r2SCAN+rVV10 run on ordered AgInTe0.5Se1.5 (space group C2) finished: elastic stiffness constant C46 = -0.8 GPa
DFT (r2SCAN) run on NbMo2 (space group I4/mmm) finished: elastic stiffness constant C11 = 435 GPa, elastic stiffness constant C12 = 145 GPa, elastic stiffness constant C13 = 147 GPa, elastic stiffness constant C33 = 413 GPa, elastic stiffness constant C44 = 82.3 GPa, elastic stiffness constant C66 = 81.7 GPa
r2SCAN+rVV10 run on C2H8Li2N8O8 (space group C2/c) finished: elastic stiffness constant C44 = 6.5 GPa, elastic stiffness constant C55 = 25.4 GPa, elastic stiffness constant C66 = 17.2 GPa, elastic stiffness constant C15 = -28.3 GPa, elastic stiffness constant C25 = -9.1 GPa, elastic stiffness constant C35 = -3.3 GPa
DFT (r2SCAN) run on Ti4Ta2NbMo2 (space group P-1) finished: elastic stiffness constant C45 = 3.8 GPa, elastic stiffness constant C46 = 7.1 GPa, elastic stiffness constant C56 = 2.7 GPa
DFT (r2SCAN) run on Ca5Zn2 (space group C2/c) finished: elastic stiffness constant C46 = 1.3 GPa
DFT (r2SCAN) run on NaH2PO4·2H2O (space group P212121) finished: elastic stiffness constant C44 = 18.2 GPa, elastic stiffness constant C55 = 20.6 GPa, elastic stiffness constant C66 = 10.7 GPa
DFT (r2SCAN) run on CuZn2F6 (space group P42/mnm) (remark: elastically unstable) finished: elastic stiffness constant C11 = 133 GPa, elastic stiffness constant C12 = 105 GPa, elastic stiffness constant C13 = 100 GPa, elastic stiffness constant C33 = 189 GPa, elastic stiffness constant C44 = -22.7 GPa, elastic stiffness constant C66 = 88.9 GPa
r2SCAN+rVV10 run on LaMg3Sb3 (space group R-3) finished: elastic stiffness constant C15 = -6.1 GPa
DFT (r2SCAN) run on RuIrZn6 (space group Pmm2) (remark: elastically unstable) finished: elastic stiffness constant C44 = -12.7 GPa, elastic stiffness constant C55 = 65.9 GPa, elastic stiffness constant C66 = 45.4 GPa
DFT (r2SCAN) run on Ti4InGeN2 (space group P-6m2) finished: elastic stiffness constant C11 = 262 GPa, elastic stiffness constant C12 = 88.0 GPa, elastic stiffness constant C13 = 127 GPa, elastic stiffness constant C33 = 278 GPa, elastic stiffness constant C44 = 115 GPa
DFT (r2SCAN) run on GaHfSe (space group P4/nmm) finished: elastic stiffness constant C11 = 162 GPa, elastic stiffness constant C12 = 132 GPa, elastic stiffness constant C13 = 66.2 GPa, elastic stiffness constant C33 = 185 GPa, elastic stiffness constant C44 = 75.1 GPa, elastic stiffness constant C66 = 103 GPa
DFT (r2SCAN) run on Pd8SnP2 (space group C2/m) finished: elastic stiffness constant C11 = 244 GPa, elastic stiffness constant C12 = 121 GPa, elastic stiffness constant C13 = 135 GPa, elastic stiffness constant C22 = 259 GPa, elastic stiffness constant C23 = 139 GPa, elastic stiffness constant C33 = 221 GPa
r2SCAN+U run on Ba2CaCuV2F14 (space group C2/c) finished: elastic stiffness constant C11 = 90.1 GPa, elastic stiffness constant C12 = 45.1 GPa, elastic stiffness constant C13 = 28.1 GPa, elastic stiffness constant C22 = 100 GPa, elastic stiffness constant C23 = 36.3 GPa, elastic stiffness constant C33 = 106 GPa
DFT (r2SCAN) run on ScHfAs2 (space group R-3m) finished: elastic stiffness constant C11 = 199 GPa, elastic stiffness constant C12 = 55.6 GPa, elastic stiffness constant C13 = 77.6 GPa, elastic stiffness constant C33 = 177 GPa, elastic stiffness constant C44 = 90.9 GPa, elastic stiffness constant C14 = 29.3 GPa
DFT (r2SCAN) run on Nb2V2W3 (space group C2/m) finished: elastic stiffness constant C11 = 330 GPa, elastic stiffness constant C12 = 164 GPa, elastic stiffness constant C13 = 186 GPa, elastic stiffness constant C22 = 363 GPa, elastic stiffness constant C23 = 174 GPa, elastic stiffness constant C33 = 339 GPa
r2SCAN+U run on Rb2FeF5 (space group Pnma) finished: elastic stiffness constant C44 = 22.2 GPa, elastic stiffness constant C55 = 19.9 GPa, elastic stiffness constant C66 = 19.4 GPa